{"formula": "GaGeSb", "sg": "P-3m1", "xc": "SevenNet-l3i5 (machine-learned potential)", "wavenumber of the lowest-lying optical phonon at the Brillouin zone centre (negative if imaginary) [1/cm]": 41.43}
{"formula": "Sn2Ru2YLa", "sg": "Cm", "xc": "DFT-r2SCAN", "n(La 5d) per atom summed over filled states": 2.2, "barycentre of the filled part of the La 5d band referenced to the Fermi energy [eV]": -2.25, "n(La 4f) per atom summed over filled states": 0.3, "barycentre of the filled part of the La 4f band referenced to the Fermi energy [eV]": -1.36, "n(Y 4d) per atom summed over filled states": 1.9, "barycentre of the filled part of the Y 4d band referenced to the Fermi energy [eV]": -2.14}
{"formula": "La2SiO", "sg": "R-3m", "xc": "DFT-r2SCAN", "formation energy from the elements [eV atom⁻¹]": -1.7}
{"formula": "CoMg2F6", "sg": "R3", "xc": "r²SCAN+U and HSE06", "remark": "signs depend on the cell's orientation", "piezoelectric coefficient d11 [pC/N]": 1.2, "piezoelectric coefficient d14 [pC/N]": 3.8, "piezoelectric coefficient d15 [pC/N]": -2.3, "piezoelectric coefficient d22 [pC/N]": -0.4, "piezoelectric coefficient d31 [pC/N]": 0.2, "piezoelectric coefficient d33 [pC/N]": 0.0}
{"formula": "Ti4Mg3", "sg": "P6/mmm", "xc": "DFT-r2SCAN", "wavenumber of the lowest-lying optical phonon at the Brillouin zone centre (negative if imaginary) [1/cm]": 40.33}
{"formula": "Ga3Zn3Nb2", "sg": "Pmmm", "xc": "DFT-r2SCAN", "mean imaginary part of the interband dielectric function from 800 to 2500 nm": 15}
{"formula": "La2Pd4Al3Ge", "sg": "P-4m2", "xc": "DFT-r2SCAN", "n(Al 3p) per atom summed over filled states": 2.0, "barycentre of the filled part of the Al 3p band referenced to the Fermi energy [eV]": -2.65, "n(Ge 4s) per atom summed over filled states": 1.4, "barycentre of the filled part of the Ge 4s band referenced to the Fermi energy [eV]": -8.80, "n(Ge 4p) per atom summed over filled states": 2.8, "barycentre of the filled part of the Ge 4p band referenced to the Fermi energy [eV]": -3.06}
{"formula": "Y4Na5Si4O16F", "sg": "I-4", "case": "hole transport", "xc": "r²SCAN + spin-orbit coupling", "remark": "The holes are so heavy that they may hop rather than move in bands, which the calculation assumes", "absolute Seebeck coefficient S(T = 300 K) at doping level N = 1e+18 cm⁻³ [μV K⁻¹]": 774, "absolute Seebeck coefficient S(T = 300 K) at doping level N = 1e+19 cm⁻³ [μV K⁻¹]": 576, "absolute Seebeck coefficient S(T = 300 K) at doping level N = 1e+20 cm⁻³ [μV K⁻¹]": 379, "absolute Seebeck coefficient S(T = 300 K) at doping level N = 1e+21 cm⁻³ [μV K⁻¹]": 192}